Computed values

crystal	case	theory	remark	solution enthalpy at the solid solubility limit [eV]	volume change [Å³ per solute atom]
epsilon-W2C	dilute Si solute	DFT (r2SCAN)	it replaces W	2.43	-2.6